{"compound": "sodium nickel fluoride (NaNiF₃)", "space_group": "No. 62", "method": "r2SCAN meta-GGA", "magnetic moment per formula unit [μB]": 0.00}
{"compound": "Ce4Te3S4", "space_group": "C2/m", "method": "r2SCAN+rVV10", "remark": "the magnetic order is undecided", "magnetic moment per formula unit [μB]": 0.00}